tungstenite (S2W) in P63/mmc, chromium atom occupying a tungsten lattice site (CrW), optimal growth conditions for forming the defect by r2SCAN+rVV10 with HSE06 band edges → formation energy with Fermi level at valence band top (charge 0) 0.73 eV, formation energy with Fermi level at valence band top (charge -1) 1.90 eV, formation energy with Fermi level at valence band top (charge -2) 3.64 eV